Calculated properties

Gd$_{2}$ZnSb$_{4}$ in P$\bar{4}$m2
functional: r2SCAN+rVV10
distance between the nearest zinc and antimony atoms: 2.64 Å
shortest Sb–Sb bond length: 3.04 Å
distance between the nearest gadolinium and antimony atoms: 3.19 Å

Ti$_{2}$WMoC$_{3}$ in Cm
functional: r²SCAN
elastic constant C$_{11}$: 430 GPa
elastic constant C$_{12}$: 150 GPa
elastic constant C$_{13}$: 167 GPa
elastic constant C$_{22}$: 450 GPa
elastic constant C$_{23}$: 112 GPa
elastic constant C$_{33}$: 550 GPa

Ti$_{4}$TaN$_{4}$ in I4/m, (100) surface, slab thickness = 6.6 Å
functional: r2SCAN+D3(BJ)-ATM+SOC
E$_{vac}$ − E$_{F}$: 2.9 eV

NbAu$_{5}$ in Cmmm
functional: r²SCAN
cell volume per atom: 18 Å3/atom